DFT results

La5SbS4 (I4/mmm) | r2SCAN+rVV10 | field gradient Vzz (Sb) 4.45 ×10²¹ V/m² | field gradient's asymmetry (Sb) 0.00 | quadrupole coupling size (Sb) 58.5 MHz | highest NQR line (Sb) 17.5 MHz
tetragonal Sr2ZnIn4Ga3 (P-4m2) | r2SCAN | field gradient Vzz (Sr) 1.89 ×10²¹ V/m² | field gradient's asymmetry (Sr) 0.60 | quadrupole coupling size (Sr) 14.0 MHz | highest NQR line (Sr) 2.26 MHz | field gradient Vzz (Zn) -4.33 ×10²¹ V/m² | field gradient's asymmetry (Zn) 0.00
Tl3In2Br6 (C2/m) | r2SCAN+rVV10 | field gradient Vzz (In) -8.88 ×10²¹ V/m² | field gradient's asymmetry (In) 0.28 | quadrupole coupling size (In) 166 MHz | highest NQR line (In) 27.4 MHz
tetragonal Sr2BiAlO6 (I4/m) | r2SCAN | field gradient Vzz (Sr) -4.45 ×10²¹ V/m² | field gradient's asymmetry (Sr) 0.00 | quadrupole coupling size (Sr) 32.8 MHz | highest NQR line (Sr) 5.47 MHz | field gradient Vzz (Bi) 1.94 ×10²¹ V/m² | field gradient's asymmetry (Bi) 0.00
orthorhombic Sr2PdZnGa2 (Ibam) | r2SCAN | field gradient Vzz (Sr) -0.78 ×10²¹ V/m² | field gradient's asymmetry (Sr) 0.87 | quadrupole coupling size (Sr) 5.77 MHz | highest NQR line (Sr) 0.900 MHz | field gradient Vzz (Pd) 3.25 ×10²¹ V/m² | field gradient's asymmetry (Pd) 0.69
tetragonal YPd7Te2 (I4/mmm) | r2SCAN | field gradient Vzz (Y) 0.81 ×10²¹ V/m² | field gradient's asymmetry (Y) 0.00 | field gradient Vzz (Te) 5.46 ×10²¹ V/m² | field gradient's asymmetry (Te) 0.00
Tl4SeI2 (Pbam) | r2SCAN+rVV10 | field gradient Vzz (Se) -5.39 ×10²¹ V/m² | field gradient's asymmetry (Se) 0.40 | field gradient Vzz (I) 11.4 ×10²¹ V/m² | field gradient's asymmetry (I) 0.13 | quadrupole coupling size (I) 190 MHz | highest NQR line (I) 56.8 MHz
La2MgCoSn (P4/mmm) | r2SCAN | field gradient Vzz (Sn) -9.23 ×10²¹ V/m² | field gradient's asymmetry (Sn) 0.00
monoclinic Mn2P5O16 (P2/c) | r2SCAN+U | field gradient Vzz (Mn) -3.90 ×10²¹ V/m² | field gradient's asymmetry (Mn) 0.55 | quadrupole coupling size (Mn) 31.1 MHz | highest NQR line (Mn) 8.88 MHz
orthorhombic SrPd5Bi2 (Immm) | r2SCAN | field gradient Vzz (Sr) 4.63 ×10²¹ V/m² | field gradient's asymmetry (Sr) 0.07 | quadrupole coupling size (Sr) 34.1 MHz | highest NQR line (Sr) 5.69 MHz | field gradient Vzz (Bi) -38.9 ×10²¹ V/m² | field gradient's asymmetry (Bi) 0.90
ScInGa2 (P4/mmm) | r2SCAN | field gradient Vzz (Sc) -0.48 ×10²¹ V/m² | field gradient's asymmetry (Sc) 0.00 | quadrupole coupling size (Sc) 2.56 MHz | highest NQR line (Sc) 0.548 MHz | field gradient Vzz (In) 9.83 ×10²¹ V/m² | field gradient's asymmetry (In) 0.00
RbCuMgS2 (Cmme) | r2SCAN+rVV10 | field gradient Vzz (Rb) 2.11 ×10²¹ V/m² | field gradient's asymmetry (Rb) 0.35 | quadrupole coupling size (Rb) 6.81 MHz | highest NQR line (Rb) 3.47 MHz | field gradient Vzz (Cu) -11.3 ×10²¹ V/m² | field gradient's asymmetry (Cu) 0.36
tetragonal BaSm2PtO5 (P4/mbm) | r2SCAN | field gradient Vzz (Ba) -5.69 ×10²¹ V/m² | field gradient's asymmetry (Ba) 0.00 | quadrupole coupling size (Ba) 32.5 MHz | highest NQR line (Ba) 16.2 MHz
NiRu5Ga6 (Immm) | r2SCAN | field gradient Vzz (Ni) 2.04 ×10²¹ V/m² | field gradient's asymmetry (Ni) 0.53 | quadrupole coupling size (Ni) 7.98 MHz | highest NQR line (Ni) 4.17 MHz
monoclinic Pr5As2O10Cl (C2/m) | r2SCAN | field gradient Vzz (As) -25.6 ×10²¹ V/m² | field gradient's asymmetry (As) 0.16 | quadrupole coupling size (As) 192 MHz | highest NQR line (As) 96.6 MHz | field gradient Vzz (Cl) 3.76 ×10²¹ V/m² | field gradient's asymmetry (Cl) 0.93
orthorhombic Ni5Cu2Al (Pbam) | r2SCAN | field gradient Vzz (Cu) -1.31 ×10²¹ V/m² | field gradient's asymmetry (Cu) 0.10 | quadrupole coupling size (Cu) 6.99 MHz | highest NQR line (Cu) 3.50 MHz | field gradient Vzz (Al) -0.79 ×10²¹ V/m² | field gradient's asymmetry (Al) 0.43
orthorhombic SrTcO3 (Imma) | r2SCAN | field gradient Vzz (Sr) -2.52 ×10²¹ V/m² | field gradient's asymmetry (Sr) 0.52 | quadrupole coupling size (Sr) 18.6 MHz | highest NQR line (Sr) 3.03 MHz | field gradient Vzz (Tc) 0.54 ×10²¹ V/m² | field gradient's asymmetry (Tc) 0.25
ScZrPt2 (Amm2) | r2SCAN | field gradient Vzz (Sc) 1.09 ×10²¹ V/m² | field gradient's asymmetry (Sc) 0.56 | quadrupole coupling size (Sc) 5.80 MHz | highest NQR line (Sc) 1.20 MHz | field gradient Vzz (Zr) -0.45 ×10²¹ V/m²
tetragonal Hf12Al3Sn (P4/mmm) | r2SCAN | field gradient Vzz (Sn) -0.32 ×10²¹ V/m² | field gradient's asymmetry (Sn) 0.00
monoclinic Ca2AlSi (P2_1/m) | r2SCAN | field gradient Vzz (Al) -0.69 ×10²¹ V/m² | field gradient's asymmetry (Al) 0.51 | quadrupole coupling size (Al) 2.44 MHz | highest NQR line (Al) 0.701 MHz | field gradient Vzz (Si) 0.75 ×10²¹ V/m² | field gradient's asymmetry (Si) 0.22
monoclinic NiCoCl4 (P2/m) | r2SCAN+U+rVV10 | field gradient Vzz (Ni) -0.26 ×10²¹ V/m² | field gradient's asymmetry (Ni) 0.48 | quadrupole coupling size (Ni) 1.01 MHz | highest NQR line (Ni) 0.526 MHz | field gradient Vzz (Co) 9.32 ×10²¹ V/m² | field gradient's asymmetry (Co) 0.20
(NH4)2HPO3·H2O (P21/c) | r2SCAN+rVV10 | field gradient Vzz (P) 0.44 ×10²¹ V/m² | field gradient's asymmetry (P) 0.86
cubic AuIn7 (Fm-3m) | r2SCAN | field gradient Vzz (Au) 0.00 ×10²¹ V/m²
rhombohedral K3Bi3NpS8 (R-3m) | r2SCAN+rVV10 | field gradient Vzz (K) -1.51 ×10²¹ V/m² | field gradient's asymmetry (K) 0.23 | quadrupole coupling size (K) 2.19 MHz | highest NQR line (K) 1.11 MHz | field gradient Vzz (Bi) -5.70 ×10²¹ V/m² | field gradient's asymmetry (Bi) 0.98
monoclinic RbPbCoCl5 (C2/c) | r2SCAN+U+rVV10 | field gradient Vzz (Co) -1.70 ×10²¹ V/m² | field gradient's asymmetry (Co) 0.97 | quadrupole coupling size (Co) 17.3 MHz | highest NQR line (Co) 3.32 MHz
YScCo2Al (Imm2) | r2SCAN | field gradient Vzz (Y) -5.69 ×10²¹ V/m² | field gradient's asymmetry (Y) 0.82 | field gradient Vzz (Sc) -2.98 ×10²¹ V/m² | field gradient's asymmetry (Sc) 0.64 | quadrupole coupling size (Sc) 15.9 MHz | highest NQR line (Sc) 3.25 MHz
triclinic MgV2O4 (P-1) | r2SCAN+U | field gradient Vzz (Mg) -1.27 ×10²¹ V/m² | field gradient's asymmetry (Mg) 0.12 | quadrupole coupling size (Mg) 6.12 MHz | highest NQR line (Mg) 1.83 MHz | field gradient Vzz (V) -6.81 ×10²¹ V/m² | field gradient's asymmetry (V) 0.80
orthorhombic TaV4Ga3 (Immm) | r2SCAN | field gradient Vzz (Ta) -18.1 ×10²¹ V/m² | field gradient's asymmetry (Ta) 0.95 | quadrupole coupling size (Ta) 1386 MHz | highest NQR line (Ta) 268 MHz
monoclinic K2ScF5 (C2/m) | r2SCAN | field gradient Vzz (Sc) -1.41 ×10²¹ V/m² | field gradient's asymmetry (Sc) 0.92 | quadrupole coupling size (Sc) 7.52 MHz | highest NQR line (Sc) 1.46 MHz
monoclinic RbSe2Br6 (C2/c) | r2SCAN+rVV10 | field gradient Vzz (Rb) 2.25 ×10²¹ V/m² | field gradient's asymmetry (Rb) 0.15 | quadrupole coupling size (Rb) 7.26 MHz | highest NQR line (Rb) 3.64 MHz | field gradient Vzz (Se) -72.1 ×10²¹ V/m² | field gradient's asymmetry (Se) 0.04
orthorhombic TbPd2Si (Pnma) | r2SCAN | field gradient Vzz (Pd) -6.63 ×10²¹ V/m² | field gradient's asymmetry (Pd) 0.66 | quadrupole coupling size (Pd) 106 MHz | highest NQR line (Pd) 29.6 MHz | field gradient Vzz (Si) 1.90 ×10²¹ V/m² | field gradient's asymmetry (Si) 0.80
CaMg3Bi3 (R-3) | r2SCAN+rVV10 | field gradient Vzz (Ca) 0.24 ×10²¹ V/m² | field gradient's asymmetry (Ca) 0.00 | quadrupole coupling size (Ca) 0.237 MHz | highest NQR line (Ca) 0.051 MHz | field gradient Vzz (Mg) -0.30 ×10²¹ V/m² | field gradient's asymmetry (Mg) 0.54